DFT results

Formula  Symmetry  System  Method  Remark  Binding energy (positive if they attract) (Fermi level at mid-gap) [eV]
C  Fd-3m  Mg on C's site next to interstitial C  hybrid DFT (HSE06)  Mg_C–C_i(+1) has rearranged away from the named sites  4.76